Compound; Symmetry; Theory; Result
orthorhombic VTiGe4; #22; GGA-PBE; "unit cell volume 372.0 Å³; number of atoms in the cell 24"
triclinic Be2SiGeP3Sb; #1; PBEsol+SOC; unit cell volume (8 atoms) 148.2 Å³